## Fe₂O₃ (R3̄), transition: Curie
HSE06 fit to orders results
mean-field Curie temperature by the fit to orders in HSE06: 683 K
Curie-Weiss temperature by the fit to orders in HSE06: -618 K
measured: Fe2O3 (hematite, R-3c): Curie-Weiss temperature -2940 K